Calculated properties

We ran vdW-DF2 on γ-InSe and found that its cell volume (hexagonal axes) is 405.8 Å³, its number of formula units Z is 6 and its volume per atom is 33.82 Å³.